Simulation summary

SevenNet-l3i5 (machine-learned potential) run on LuYLa2O4Te2 (space group Amm2, no. 38) finished: unit cell volume (Z = 2) = 415.5 Å³